r²SCAN predicts that Ce₃Mn₄Si₄ (space group Immm, #71) has a unit cell volume of 418.7 Å³ and a number of atoms in the cell of 22.

r²SCAN gives YMnPt (space group Imma, #74) a conventional cell volume (12 atoms) of 224.3 Å³ and a volume per atom of 18.69 Å³.

PET-OMat-S (machine-learned potential) gives La₂Ti₂O₇ (lanthanum dititanate) (space group Cmc2₁, #36) a cell volume (Z = 4) of 573.3 Å³ and a volume per atom of 13.03 Å³.

r²SCAN predicts that Cs2Pb2Si4O11 (space group P1) has a volume of the conventional unit cell of 333.1 Å³, a number of formula units Z of 1 and a volume per atom of 17.53 Å³.

rev-vdW-DF2 gives Sn₃N₄ (tin nitride) (space group I4̄3d, #220) a volume of the conventional unit cell (Z = 4) of 432.0 Å³.

PBE+D3(BJ) gives BiSbTe₂Se (space group R3m, #160) a unit cell volume (hexagonal axes, Z = 3) of 459.6 Å³.

r²SCAN predicts that Ta₄SbC₂As (space group P6̄m2, #187) has a unit cell volume (Z = 1) of 119.8 Å³.

PET-OMAD-S (machine-learned potential) predicts that Ba2Te2Se3S (space group Fmm2) has a volume of the unit cell of 944.0 Å³ and a number of formula units Z of 4.